{"formula": "Al (aluminum)", "sg": "No. 229", "xc": "r²SCAN", "imaginary part of the dielectric constant due to interband transitions at 0.5 eV": 17, "imaginary part of the dielectric constant due to interband transitions at 0.75 eV": 21, "imaginary part of the dielectric constant due to interband transitions at 1 eV": 123, "imaginary part of the dielectric constant due to interband transitions at 1.25 eV": 51, "imaginary part of the dielectric constant due to interband transitions at 1.5 eV": 25, "imaginary part of the dielectric constant due to interband transitions at 2 eV": 10}
{"formula": "ScNiSb(100) [F-43m]/tin monoxide (001) [P4/nmm] stack", "xc": "r²SCAN+rVV10", "W_sep [J/m²]": 0.982, "smallest cross-interface atomic separation [Å]": 2.52, "interface dipole potential [eV]": -0.112}
{"formula": "Ti₂MnIr₂CuAl₂", "sg": "No. 115", "xc": "r²SCAN", "net magnetic moment μ [μB per atom]": 0.0}
{"formula": "TlPuI₄", "sg": "No. 12", "xc": "r²SCAN+rVV10", "cohesive energy E_c [eV atom⁻¹]": 3.13, "density [g cm⁻³]": 5.96, "formation energy per atom including spin-orbit coupling [eV atom⁻¹]": -1.100}
{"formula": "Y₅Sb₄S", "sg": "No. 87", "xc": "r²SCAN+rVV10", "Drude plasma frequency [eV]": 3.17, "rms Fermi velocity ⟨v_F²⟩^(1/2) [×10⁵ m/s]": 7.21, "product of electrical resistivity ρ and carrier mean free path λ [×10⁻¹⁶ Ω m²]": 35.6, "lowest Drude plasma frequency [eV]": 3.12, "largest principal value of ω_p [eV]": 3.28, "ρλ product along the best axis [×10⁻¹⁶ Ω m²]": 33.2}
{"formula": "CuAsSe", "sg": "No. 164", "xc": "PET-MAD-S 1.6 (machine-learned potential)", "formation enthalpy [eV atom⁻¹]": -0.1}
{"formula": "Hf₃Ti₂Al₃", "sg": "No. 193", "xc": "r²SCAN", "net magnetic moment μ [μB per atom]": 0.0}
{"formula": "Zn₃TeO₆ (zinc orthotellurate)", "sg": "No. 148", "xc": "r²SCAN", "shear modulus μ [GPa]": 39.2, "tensile modulus [GPa]": 107, "lateral contraction ratio ν": 0.37, "density [g cm⁻³]": 6.22, "bulk modulus [GPa]": 137, "elastic anisotropy index Aᵁ": 5.4}